{"compound": "Mg2Pb3S4Se", "space_group": "R3m, no. 160", "method": "PET-OMAD-S (machine-learned potential)", "unit cell volume (hexagonal axes, Z = 3) [Å³]": 881.3}